[r2SCAN] AgBC4PN3 (R3m, no. 160), +2.4% axial strain in the [11-20] direction (remark: doubtful): harmonic average of the effective mass of holes over crystal directions = 2.226 mₑ
[r2SCAN with spin–orbit coupling] Al8SbAs7 (F-43m, no. 216), holes: maximum S²σ/τ at room temperature = 6.6 ×10¹⁰ W/(m K² s), maximum S²σ/τ at 600 K = 23 ×10¹⁰ W/(m K² s), maximum S²σ/τ at 900 K = 40 ×10¹⁰ W/(m K² s)
[MACE-MPA-0 (machine-learned potential)] GdTlS2 (R-3m, no. 166): C44 = 20.31 GPa, Poisson's ratio νH in the Hill approximation = 0.263, vL (polycrystal) = 3.269 km/s, polycrystalline shear wave velocity = 1.853 km/s, θD^el = 204.4 K
[r2SCAN+rVV10] Ga2BiP (I-42d, no. 122): electron eff. mass (ab plane) = 0.030 mₑ, me* along c = 0.022 mₑ